zinc-blende ZnSe
functional: DD-RSH-CAM with spin-orbit coupling
theoretical energy gap: 2.9 eV
measured: band gap 2.71 eV (298 K)

K3TeF (Pm-3m, no. 221), (001)-plane biaxial strain: +2.4%
functional: HSE06@PBE
theoretical energy gap: 3.1 eV

Mo2CSi (Pmm2, no. 25)
functional: PBEsol
theoretical energy gap: 0.0 eV

Y3GaTe6 (Fdd2)
functional: HSE06
theoretical energy gap: 0.9 eV